First-principles data

HSEsol predicts that the Ag₃BrI₂(010) surface (space group Imm2) (20.2 Å film) has a calculated E_gap of 2.49 eV.

HSE06 predicts that BaAlNpO₆ (space group P312) has a calculated E_gap of 2.88 eV.